Calculations on Y5Si4 in P21/c with r²SCAN yield a vibrational entropy at 50 K of 23.4 J/(mol K), a vibrational entropy at 100 K of 88.2 J/(mol K), a vibrational entropy at 200 K of 203.4 J/(mol K), a vibrational entropy at 298 K of 283.5 J/(mol K), a vibrational entropy at 600 K of 434.7 J/(mol K) and a vibrational entropy at 1000 K of 548.1 J/(mol K).
With GGA-PBEsol, we obtain for HfPtCuIn in F4̄3m a min. optical phonon freq. at Γ (imag. as negative) of 98.17 cm^-1, a coefficient of linear expansion at 300 K averaged over the three principal axes of 12.03 10⁻⁶/K, a mean Gruneisen parameter ⟨γ⟩ (300 K) of 2.460, a Cp (300 K) of 100.64 J/(mol K) and an entropy S at T = 298.15 K of 173.56 J/(mol K).
Calculations on MgZrZn₁₀ in Pmmm with r²SCAN yield an E_above_hull of 55 meV atom⁻¹, a cohesive energy of 1.98 eV per atom, a D(E_F) of 0.26 per eV per atom, a band value of the electronic specific heat coefficient of 7.2 mJ/(mol K²) and a crystallographic density D_x of 6.82 g/cm³.
With r²SCAN, we obtain for Ba3Tm4O9 in R32 a Cv (T = 50 K) of 96 J/(mol K), a Cv (T = 100 K) of 194 J/(mol K), a Cv (T = 200 K) of 296 J/(mol K), a Cv (T = 298 K) of 341 J/(mol K), a Cv (T = 600 K) of 382 J/(mol K) and a Cv (T = 1000 K) of 392 J/(mol K).
Calculations on CrNi₉Sn₂ in P4/mmm with r²SCAN yield an E_above_hull of 25 meV atom⁻¹, a cohesive energy of 4.39 eV per atom, a D(E_F) of 0.67 per eV per atom, a band value of the electronic specific heat coefficient of 19.0 mJ/(mol K²), a crystallographic density D_x of 9.43 g/cm³ and an energy of formation including the spin-orbit interaction of -0.064 eV per atom.
With PBEsol+DMFT, we obtain for Pd₂Cu in I4/mmm an electronic heat capacity coefficient of 8.358 mJ/(mol K²).
With r²SCAN, we obtain for PtIn₆Ga₂O₈ in Fm3̄m a vibrational entropy at 50 K of 34 J/(mol K), a vibrational entropy at 100 K of 119 J/(mol K), a vibrational entropy at 200 K of 282 J/(mol K), a vibrational entropy at 298 K of 413 J/(mol K), a vibrational entropy at 600 K of 682 J/(mol K) and a vibrational entropy at 1000 K of 891 J/(mol K).
Calculations on Ti₆CSb₂ in Fm3̄m with PBEsol+DMFT yield an electronic heat capacity coefficient of 34.560 mJ/(mol K²).